| Formula | Symmetry | Case | Method | Result |
|---|---|---|---|---|
| La2AsS | R-3m | - | r2SCAN+rVV10 | E_f -2.18 eV per atom |
| Zn₄SiS₆ | Cc | - | DFT-r2SCAN | calculated direct band gap 2.23 eV |
| MgHfZr6 | P4/mmm | - | DFT-r2SCAN | orbital-resolved DOS at E_F for Hf 5d (eV⁻¹ per Hf atom) 0.87; orbital-resolved DOS at E_F for Zr 4d (eV⁻¹ per Zr atom) 1.24 |
| BiPb₂Ba₃O₉ | P1̄ | - | DFT-r2SCAN | orbital-resolved DOS at E_F for Ba 5d (eV⁻¹ per Ba atom) 0.004; orbital-resolved DOS at E_F for Pb 6s (eV⁻¹ per Pb atom) 0.086; orbital-resolved DOS at E_F for Pb 6p (eV⁻¹ per Pb atom) 0.022; orbital-resolved DOS at E_F for Bi 6s (eV⁻¹ per Bi atom) 0.15; orbital-resolved DOS at E_F for Bi 6p (eV⁻¹ per Bi atom) 0.017; orbital-resolved DOS at E_F for O 2p (eV⁻¹ per O atom) 0.063 |
| ZnC₄N₆ (zinc dicyanamide) | Pnma | C 1s XPS peak, reference: graphite, in space group 194 | DFT-r2SCAN | core-level binding energy referenced to the VBM 285.54 eV; core-level shift 1.14 eV; initial-state contribution to the core-level shift -0.55 eV; screening contribution to ΔE_B 1.69 eV |
| CaV2Al20 | Fd-3m | - | DFT-r2SCAN | orbital-resolved DOS at E_F for Ca 3d (eV⁻¹ per Ca atom) 0.20; orbital-resolved DOS at E_F for V 3d (eV⁻¹ per V atom) 0.69; orbital-resolved DOS at E_F for Al 3p (eV⁻¹ per Al atom) 0.16 |
| CrV₇ | I4/mmm | - | DFT-HSE06 | softest optical mode frequency at q = 0 (negative if unstable) 106.5 cm-1 |
| Ga₂Pt₂YSr | P3̄m1 | - | DFT-r2SCAN | average volume per atom 22.0 A^3/atom |
| CdHg₄F₁₀ | I4/m | - | DFT-HSE06 | calculated direct band gap 3.20 eV; calculated energy gap including spin-orbit interaction 2.86 eV; calculated lowest direct energy gap with spin–orbit effects 2.86 eV |
| CsNI | C2/m | - | r2SCAN+rVV10 | average volume per atom 46.9 A^3/atom |
| ZnRu₅Zr₂Si₂ | P4/mbm | - | DFT-r2SCAN | 4d-projected electron count per Zr site in the occupied bands 2.9; centroid of the occupied Zr 4d PDOS (E_F = 0) -2.57 eV; 4d-projected electron count per Ru site in the occupied bands 7.5; centroid of the occupied Ru 4d PDOS (E_F = 0) -2.46 eV; 3d-projected electron count per Zn site in the occupied bands 9.9; centroid of the occupied Zn 3d PDOS (E_F = 0) -6.72 eV |
| Al₆BP₇ | R3m | - | DFT-PBEsol | softest optical mode frequency at q = 0 (negative if unstable) 55.67 cm-1; κ_l,avg (300 K) 17.53 W/m-K; phonon thermal conductivity perpendicular to the c-axis at 300 K 17.14 W/m-K; κ_L along the c axis at 300 K 18.31 W/m-K; average κ_L at 300 K (isotopically pure) 17.54 W/m-K |